Simulation summary

r2SCAN meta-GGA run on monoclinic Lu5 Sb1 Te5 [C2/m, monoclinic] finished: total magnetic moment = 0.00 μB/formula unit
LDA (VWN) run on tetragonal Gd1 Ge2 Hf2 [I4/mmm, tetragonal] (remark: another spin order may be lower) finished: total spin moment = 7.00 μB/formula unit
vdW-DF-C09 run on TiNi4Pt5 [P4/mmm] (remark: doubtful; another spin order may be lower) finished: total spin moment = 2.86 μB/formula unit
r²SCAN+rVV10 run on orthorhombic Ag1 Cu2 I3 [Cmme, orthorhombic] finished: net moment = 0.00 μB/formula unit
r²SCAN+U run on cubic F6 Ni2 Rb1 [Fd-3m, cubic] finished: total magnetic moment = 3.00 μB per formula unit
r2SCAN meta-GGA run on hexagonal Al1 Be71 [P-62m, hexagonal] finished: total spin moment per formula unit = 0.00 μB
r2SCAN meta-GGA run on orthorhombic potassium metagermanate (K2GeO3) [Cmc21, orthorhombic] finished: magnetic moment per formula unit = 0.00 μB
HLE17 run on rhombohedral Mg1 Mn4 Se1 Te4 [R3m, rhombohedral] (remark: another spin order may be lower) finished: total magnetic moment per formula unit = 20.0 Bohr magnetons
r2SCAN meta-GGA run on tetragonal Ba1 In2 O1 Sc2 [P4/mmm, tetragonal] finished: magnetic moment per formula unit = 0.00 μB
r²SCAN+rVV10 run on monoclinic Al1 Ga1 Se3 [Cm, monoclinic] finished: magnetic moment per formula unit = 0.00 μB
DFT (PBE) run on Cu2CoSnSe4 [C2] finished: magnetic moment = 0.00 μB/formula unit
r2SCAN meta-GGA run on UPt6Cu [P4/mmm] finished: magnetic moment = 0.00 μB/formula unit
HSE06 hybrid DFT run on tetragonal manganese telluride (MnTe) [P4/nmm, tetragonal] (remark: not the ground state) finished: total spin moment = 4.20 μB per formula unit
r²SCANh run on Mg3MnO4 [Pm-3m] finished: net moment per formula unit = 0.00 μB
HSE06 hybrid DFT run on Na3In2Hf4N8F [P-3m1] finished: total magnetic moment per formula unit = 0.00 Bohr magnetons
r²SCAN+rVV10 run on HgPo [Fm-3m] finished: magnetic moment per formula unit = 0.00 μB
r²SCAN+rVV10 run on monoclinic Cl6 Co1 K2 Li1 [C2/m, monoclinic] finished: total magnetic moment per formula unit = 0.00 Bohr magnetons
r2SCAN meta-GGA run on Pd7As2Te2 [Imm2] finished: total spin moment = 0.00 μB per formula unit
r2SCAN meta-GGA run on FeReVO6 [P42nm] finished: total magnetic moment = 0.00 μB/formula unit
HSE06 hybrid DFT run on monoclinic La1 O6 Sb1 Si1 [P21/c, monoclinic] finished: total spin moment per formula unit = 0.00 μB
DFT (PBEsol) run on trigonal O6 Pb1 Ru1 Te1 [P312, trigonal] (remark: other calculations of this phase find no net moment) finished: total magnetic moment per formula unit = 2.00 Bohr magnetons
r²SCAN+rVV10 run on ScBi3As4 [Pm] finished: total spin moment per formula unit = 0.00 μB
r2SCAN meta-GGA run on tetragonal Cu1 F6 Ga1 K1 [P4/nmm, tetragonal] finished: total spin moment per formula unit = 0.00 μB
r²SCAN+U run on triclinic Cr1 Ni16 O48 Sr15 [P1, triclinic] (remark: the magnetic order is undecided) finished: total spin moment = 4.0 μB per formula unit